formula & functional & remark & result \\
\hline
cubic ScNiBi(100) with an orthorhombic Ba5Sb4(100) overlayer & r²SCAN+rVV10 & - & ideal work of separation 1.40 J/m²; shortest interfacial contact distance 2.55 angstrom; interface dipole Δ 0.40 eV \\
anti-bixbyite Mg3P2(110) with a tetragonal Mn2Au(001) overlayer & r²SCAN+rVV10 & this method failed a lab check: work of separation & ideal work of separation 1.71 J/m² \\